Formula; Symmetry; System; Functional; Unsigned energy difference vs. the MgAgAs-type half-Heusler structure (RPA) [meV/atom]
tetragonal AsNaZn; P4/nmm; type: half-Heusler; derived from the RPA on a second structure type (on r2SCAN's orbitals); 150